Formula & Space group & Method & Remark & Result \\
\hline
Ta$_4$AsSe & P4mm & r²SCAN+rVV10 & - & conventional cell volume 109.3 Å³; number of atoms in the cell 6 \\
NbAs & I41md & PBEsol & - & conventional cell volume 137.5 Å³; number of formula units Z 4 \\
Ra$_2$BiSb$_3$O$_{12}$ & C2 & r2SCAN & - & conventional cell volume 607.1 Å³; number of atoms in the cell 36 \\
Cu$_2$SrSnSe$_4$ & I$\bar{4}$2m & PET-MAD-S 1.6 (machine-learned potential) & - & conventional cell volume 405.6 Å³; number of atoms in the cell 16 \\
CaSnTe$_2$ & P1 & r2SCAN & - & conventional cell volume 131.0 Å³; number of formula units Z 1 \\
Sr$_2$ZrNbO$_6$ & P4/mmm & PBE & - & conventional cell volume 139.6 Å³; number of formula units Z 1 \\
LaAuGe & P6$_3$mc & r2SCAN & - & conventional cell volume 143.1 Å³; number of formula units Z 2 \\
Rb$_2$MnHgF$_6$ & Fm$\bar{3}$m & PBE & - & conventional cell volume 834.6 Å³; number of formula units Z 4 \\
OsC$_3$O$_3$Cl$_2$ & P3$_1$ & PBE0 & - & conventional cell volume (Z = 3) 712.3 Å³; volume per atom 26.38 Å³ \\
Be4RuGe & F-43m & SCAN & - & conventional cell volume 228.2 Å³; number of atoms in the cell 24; volume per atom 9.508 Å³ \\
Fe$_3$Co$_4$Ga & P4/mmm & PBEsol & - & conventional cell volume 88.88 Å³; number of formula units Z 1; volume per atom 11.11 Å³ \\
Ga$_2$Ge$_3$N$_4$ & P1 & r2SCAN & - & conventional cell volume (9 atoms) 115.8 Å³; volume per atom 12.87 Å³ \\
Ga$_5$P$_3$Sb$_2$ & Imm2 & r2SCAN & - & conventional cell volume 467.2 Å³; number of formula units Z 2 \\
Te$_2$Ta$_2$S$_9$ & Fdd2 & PBEsol & - & conventional cell volume (104 atoms) 2454 Å³ \\
BaMgAu$_2$Cd & C2 & PBEsol & - & conventional cell volume 742.1 Å³; number of atoms in the cell 30 \\
ordered Sb$_{1.5}$As$_{3.5}$Ga$_2$ & R3m & LDA & doubtful: the cells may differ in a second way, such as a distortion that only some of them made, so their differences needn't come from the stated change & conventional cell volume (hexagonal axes) 992.9 Å³; number of atoms in the cell 42 \\
TaW$_2$N$_3$ & R32 & r2SCAN & - & conventional cell volume (hexagonal axes) 187.7 Å³; number of formula units Z 3 \\
PtNiAl$_3$ & P3m1 & r2SCAN & - & conventional cell volume (Z = 1) 73.83 Å³; volume per atom 14.77 Å³ \\
Ba$_3$InN & Pm$\bar{3}$m & r2SCAN & - & conventional cell volume 175.5 Å³; number of formula units Z 1 \\
orthorhombic InS & Pnnm & HSE06+D3 & - & conventional cell volume (8 atoms) 181.4 Å³ \\
WB6 & C2221 & PBE & - & conventional cell volume (Z = 4) 219.8 Å³ \\
diarsenic trioxide & P$\bar{4}$2$_1$c & r2SCAN & - & conventional cell volume (20 atoms) 327.5 Å³ \\
TbAg3Cd3 & Fmm2 & r2SCAN & - & conventional cell volume (Z = 4) 572.9 Å³ \\
Ca$_3$Lu$_2$Hf$_3$O$_{12}$ & P1 & r2SCAN & - & conventional cell volume 255.8 Å³; number of formula units Z 1 \\